Calculated properties

According to DFT (PBEsol), orthorhombic PtIrW₂ (#47) has a lowest zone-center optical phonon frequency (negative if imaginary) of 110.3 cm-1, an EPC constant λ of 0.558 and an electronic MFP λe (T = 300 K) of 7.338 nm.

At the DFT (PBEsol) level, the monoclinic GaFrS₂(001) surface (#15) (5.4 Å film) shows a specific surface energy of 0.39 J/m^2.

At the GFN1-xTB (tight binding) level, tetragonal Ga₄SiO₄ (#82) shows an atomic volume of 17.4 Å3/atom.

At the r2SCAN meta-GGA level, B2 PtAl (Pm-3m) shows a density of states within about 0.4 eV of the Fermi energy of 0.323 states/eV per atom.

According to MS-B86bl, tetragonal CuPdSrAsSb (#129) has a ΔHf of -0.67 eV per atom.

At the r2SCAN meta-GGA level, rhombohedral NbMnO₃ (#148) shows a total magnetic moment per atom of 0.80 μ_B/atom.

According to HSE06 hybrid DFT, the Ca-Li pair (Ca_Ga–Li_Ga) in hexagonal GaN (remark: the host may rearrange around Ca_Ga–Li_Ga(+1)) has an association energy (Ca_Ga× + Li_Ga• ⇌ (Ca_Ga–Li_Ga)•, > 0 is attractive) of 1.71 eV.

According to HSE06 hybrid DFT, monoclinic Cu₂Fe₂Sr₃As₄ (#13) has a calculated E_gap of 0.00 eV.

According to r2SCAN meta-GGA, tetragonal Bi₂Ni₄Ti₃Sb₂ (#121) has an elastic constant C11 of 200 GPa, an elastic constant C12 of 79.6 GPa, an elastic constant C13 of 75.6 GPa, an elastic constant C33 of 192 GPa, an elastic constant C44 of 61.0 GPa and an elastic constant C66 of 66.5 GPa.

At the HSE06 hybrid DFT level, cubic Y2O3 (Ia-3) shows a calculated E_gap of 5.65 eV. When it is measured, the band gap is 5.6 eV (approximate).

According to r2SCAN+U, monoclinic SnNpK₂Cl₈ (#10) has a Np-projected spin moment magnitude from a calculation with spin-orbit coupling of 2.73 μB and a spin contribution to the total magnetic moment with SOC of 2.87 μB per formula unit.

According to r2SCAN+rVV10, fcc Pt(111)/tetragonal NbO₂(101) (remark: this method failed a lab check: work of separation) has a work of separation of 2.11 J/m^2.

According to r2SCAN with HSE06's shift, germanium-selenium-sulfur glass (10 at.% Ge, 57 at.% Se and 33 at.% S) (remark: a learned potential made the glass) has a refractive index at a wavelength of 1550 nm of 2.356.

At the HSE06 + SOC level, electrons in Ba3Sn2O7 (Cmmm) shows a maximum power factor divided by relaxation time at 300 K of 2.4 ×10¹⁰ W/(m K² s), a maximum power factor divided by relaxation time at 600 K of 6.5 ×10¹⁰ W/(m K² s) and a maximum power factor divided by relaxation time at 900 K of 11 ×10¹⁰ W/(m K² s).

According to r2SCAN+rVV10, monoclinic Na₆Ge₂Se₇ (#15) has a G of 12 GPa and a tensile modulus of 31 GPa.

At the r2SCAN+U level, Cs4Ca3PuCl12 (Im-3m) shows a mean Cs Bader volume of 41.0 Å3, a mean Ca Bader volume of 12.9 Å3, a mean Pu Bader volume of 22.9 Å3 and a mean Cl Bader volume of 35.6 Å3.